CoRu3 in P4/mmm, No. 123
functional: r²SCAN
a-axis lattice constant: 2.627 Å
unit cell dimension c: 7.369 Å
crystallographic density Dx: 11.82 g/cc
average nearest-neighbor distance: 2.580 Å
Ru–neighbour distance averaged over the 12 closest atoms: 2.632 Å

NaCl-type ytterbium monosulfide
functional: AM05
a-axis lattice constant: 5.472 Å
observed: a = 5.687 Å (NaCl type, 298 K)